DFT results

Ti5Nb in P-62m by SCAN+rVV10 (remark: doubtful: it includes the strain energy of another functional's geometry) -> formation energy from the elements 0.06 eV atom⁻¹